When tetragonal Al4Sr (I4/mmm) is calculated with PET-OMAD-S (machine-learned potential), the unit-cell volume (10 atoms) is 217.5 Å³ and the volume per atom is 21.75 Å³.